At the PET-MAD-S 1.6 (machine-learned potential) level, ordered InP0.8Sb0.2 in Imm2 shows a Θ_D (elastic) of 261.0 K.
According to r2SCAN+rVV10, the Sc5Si3 (0001) (P63/mcm)/Cu (111) (Fm-3m) interface has an interfacial work of separation of 2.80 J/m^2, a shortest nearest-neighbour distance across the interface of 2.33 Å and a contact potential difference of -0.707 eV.
At the DFT-HSE06 level, a vacancy–C defect pair (V_{S}–C_{S}) in 2H-MoS2 in P63/mmc (remark: shallow levels aren't counted) shows a highest stable charge state of 0 e and a lowest stable q of -2 e.
At the r2SCAN+rVV10 level, I41/amd Mo2N(100) on Fd-3m LaNi2(111) shows a shortest nearest-neighbour distance across the interface of 1.87 Å.
At the DFT-r2SCAN level, Ca5Ge3 (calcium germanide) in I4/mcm shows an abs. cross section per particle volume (small sphere in water, 400–700 nm) of 12 μm²/μm³ and an abs. cross section per particle volume (small sphere in water, 700–1350 nm) of 2.8 μm²/μm³.
According to DFT-r2SCAN, ordered CuInSe0.5S1.5 in C2 (at 300 K) has a lattice thermal conductivity along the a axis within a single 100 nm grain of 2.9 W m⁻¹ K⁻¹, an intragranular κ_lat along the b axis (grain size 100 nm) of 2.5 W m⁻¹ K⁻¹ and a c-axis lattice thermal conductivity of a single 100 nm grain of 2.7 W m⁻¹ K⁻¹.
At the DFT-r2SCAN level, Mg7Ni2Cu2 in C2/m shows a mean Bader atomic volume of magnesium of 7.6 Å^3, a mean Bader atomic volume of nickel of 29.9 Å^3 and a mean Bader atomic volume of copper of 34.4 Å^3.
According to rMS-RPBEl, a neutral vacancy on the Cl sublattice (V_{Cl}) in Fr2NiCl6 (francium nickel chloride) in Fm-3m (36-atom cell, from the pure elements) (remark: doubtful: it includes the strain energy of another functional's geometry) has an E_f of -0.1 eV.
According to r2SCAN+rVV10, P42/nmc ZrO2(101) on P-3m1 CaZn2As2(0001) has an interfacial work of separation of 0.72 J/m^2, a shortest nearest-neighbour distance across the interface of 2.03 Å and an interface dipole potential of -0.45 eV.
According to DFT-r2SCAN, Ta6S (tantalum sulfide) in P-1 has a mean Bader charge on tantalum atoms of 0.27 e and a mean Bader charge on sulfur atoms of -1.65 e.
At the HISS level, KNi2Se2 (potassium nickel selenide) in I4/mmm (at 8 GPa) (remark: doubtful: it relaxed to a cell whose proportions differ from the given one's by over 8%) shows a near-Fermi-level density of states (DOS, window half-width ≈ 0.2 eV) of 0.529 states/eV per atom.
At the DFT-r2SCAN level, MgPt3(SO4)6 in R3 shows a total spin mag. moment incl. SO coupling of 1.92 μB per formula unit.
At the DFT-r2SCAN level, Cd2Hg2S3Se in Pm shows an a-axis length of 5.966 Å, a length of lattice vector b of 4.219 Å and a unit-cell parameter c of 8.430 Å.
According to r2SCAN+rVV10, the K-Au compound K3Au in Cmcm has an energy of exfoliation of 24.7 meV/Å^2 and an exfoliation energy excluding the vdW contribution of 20.9 meV/Å^2.
According to DFT-r2SCAN, ordered CaAu2In0.5Al1.5 in P-4m2 has a DOS at E_F of 0.38 per eV per atom.
According to DFT-HSE06, CuMg2InS4 in Pmn21 has a calculated direct gap E_g^dir of 2.46 eV.
At the r2SCAN+rVV10 level, BaSr5S6 in C2/m shows a b-axis hole effective mass of 0.92 m₀, a hole effective mass along a direction 7° from [101] of 0.94 m₀ and a hole effective mass along a direction 7° from [10−1] of 0.96 m₀.
According to r2SCAN+rVV10, SrLaAgS3 in C2/m has a convex hull distance ΔE_hull of 49 meV/atom, an E_coh of 4.98 eV/atom and a mass per unit volume of 4.81 g cm⁻³.
According to DFT-r2SCAN, LiSbTe2 in R-3m has a directionally averaged hole effective mass (harmonic mean) of 0.515 m₀.
According to r2SCAN+rVV10, Ba2PtAs2 in C2/m has a mean Bader charge on barium atoms of 1.30 e, a mean Bader charge on platinum atoms of -0.86 e and a mean Bader charge on arsenic atoms of -0.87 e.
At the DFT-r2SCAN level, naldrettite (Pd2Sb) shows a mass per unit volume of 10.53 g cm⁻³, a decomposition energy (negative if stable) of -2 meV/atom, an E_coh of 4.03 eV/atom and an electronic density of states at the Fermi level N(E_F) of 0.24 per eV per atom. When Pd2Sb (Cmc21) is measured, the density is 10.694 g/cm³ (naldrettite, calculated from X-ray cell).
At the DFT-HSE06 level, HgSnS (mercury tin sulfide) in Pmn21 shows a calculated E_g (direct) of 1.255 eV.
At the DFT-PBEsol level, Be2Zn3Se3TeS in Cm shows a v_t (polycrystal) of 2.696 km s⁻¹ and a Θ_D (elastic) of 327.2 K.
At the r2SCAN with HSE06 band edges level, a vacancy on the Cu sublattice (V_{Cu}) in CuBeGaSe3 (copper beryllium gallium selenide) in Cm (in the growth that favours it most) (remark: further charges may be stable) shows an E_form at the VBM (q = -1) of 0.36 eV.
According to r2SCAN+rVV10, Ba3Al2P4 (barium aluminum phosphide) in C2/c has a constant-volume specific heat (Cv, 298 K) of 0.347 J g⁻¹ K⁻¹.
At the DFT-r2SCAN level, NaScZrO4 (sodium scandium zirconium oxide) in Pmc21 shows a convex hull distance ΔE_hull of 15 meV/atom, an E_coh of 6.53 eV/atom and a mass per unit volume of 4.35 g cm⁻³.
At the r2SCAN+rVV10 level, C12H15N3O4 in P1 shows an average volume per atom of 9 Å³ per atom.
According to DFT-r2SCAN, ordered Cd0.5Zn0.5S in P-4m2 (at 300 K) has a 50% quantile of the κ_L-weighted phonon frequency distribution for a 100 nm grain size of 58 1/cm and a 90% quantile of the κ_L-weighted phonon frequency distribution for a 100 nm grain size of 123 1/cm.
According to r2SCAN+rVV10, the Bi2O2Se (112) (I4/mmm)/Ca3SiO (110) (Pnma) interface has an interfacial work of separation of 1.46 J/m^2 and a shortest nearest-neighbour distance across the interface of 2.25 Å.
According to DFT-r2SCAN, Cs2CO3 in P21/c has a r2SCAN gap without SOC of 3.99 eV.
According to HSE06 with spin–orbit coupling, holes in In7RhGeO8 in F-43m has a 300 K Seebeck coefficient when doped to 1e+18 carriers per cubic centimeter of 841 μV/K, a 300 K Seebeck coefficient when doped to 1e+19 carriers per cubic centimeter of 643 μV/K, a 300 K Seebeck coefficient when doped to 1e+20 carriers per cubic centimeter of 444 μV/K and a 300 K Seebeck coefficient when doped to 1e+21 carriers per cubic centimeter of 246 μV/K.
At the DFT-r2SCAN level, 1T-TiTe2 in P-3m1 shows a plasma energy ħω_p along a of 2.9 eV and a plasma energy along the c axis of 0.79 eV.